Computed values

We ran r²SCAN+rVV10 shifted to the HSE06 gap on P (space group Pm) and found that its refractive index at 589 nm (along b) is 2.71, its refractive index at 589 nm (at 13° from c) is 3.67 and its refractive index at 589 nm (at 27° from a) is 3.94. Measurements on P (phase not stated) find a refractive index of 2.72 (at 589 nm, in the basal plane, uniaxial form).
When K₂ReI₆ (potassium hexaiodorhenate(IV)) (space group P2₁/c) is calculated with r²SCAN+rVV10 shifted to the HSE06 gap, the refractive index at 589 nm (along b) is 2.51, the refractive index at 589 nm (at 17° from a) is 2.51 and the refractive index at 589 nm (at 17° from c) is 2.54.
When PaBaRbSe₄ (space group I4mm) is calculated with r²SCAN+rVV10 shifted to the HSE06 gap, the refractive index at 589 nm (across c) is 2.83 and the refractive index at 589 nm (along c) is 2.74.
When Sr₁₁C₂N₁₀ (space group P4₂/mnm) is calculated with r²SCAN shifted to the HSE06 gap, the refractive index at 589 nm (across c) is 2.76 and the refractive index at 589 nm (along c) is 2.48.
We ran r²SCAN shifted to the HSE06 gap on RuNa₂O₃ (space group C2/m) and found that its refractive index at 589 nm (nearly perpendicular to the ab plane) is 2.12, its refractive index at 589 nm (along b) is 2.84 and its refractive index at 589 nm (at 7° from a) is 4.52.
We ran r²SCAN shifted to the HSE06 gap on TaMg₂N₃ (space group Cmc2₁) and found that its refractive index at 589 nm (along a) is 2.32, its refractive index at 589 nm (along b) is 2.24 and its refractive index at 589 nm (along c) is 2.27.
When C₆H₆N₂S (space group P2₁/c) is calculated with r²SCAN+rVV10 shifted to the HSE06 gap, the refractive index at 589 nm (at 7° from c) is 1.67, the refractive index at 589 nm (along b) is 2.04 and the refractive index at 589 nm (nearly perpendicular to the bc plane) is 2.15.
When ThAlCsS₄ (space group P2₁/m) is calculated with r²SCAN+rVV10 shifted to the HSE06 gap, the refractive index at 589 nm (perpendicular to the ab plane) is 2.26, the refractive index at 589 nm (along b) is 2.33 and the refractive index at 589 nm (along a) is 2.35.
When PuRaBr₆ (space group R3̄) is calculated with r²SCAN+rVV10 shifted to the HSE06 gap, the refractive index at 589 nm (across c) is 2.10 and the refractive index at 589 nm (along c) is 2.26.
We ran r²SCAN shifted to the HSE06 gap on MnSrAsF (space group P4/nmm) and found that its refractive index at 589 nm (across c) is 3.17 and its refractive index at 589 nm (along c) is 2.63.
When Sn₂PaK₃Te₆ (space group C2/m) is calculated with r²SCAN+rVV10 shifted to the HSE06 gap, the refractive index at 589 nm (perpendicular to the ab plane) is 2.79, the refractive index at 589 nm (along a) is 4.03 and the refractive index at 589 nm (along b) is 4.07.
We ran r²SCAN+rVV10 shifted to the HSE06 gap on C₂₀H₈O₆ (space group I4₁md) and found that its refractive index at 589 nm (across c) is 2.21 and its refractive index at 589 nm (along c) is 1.73.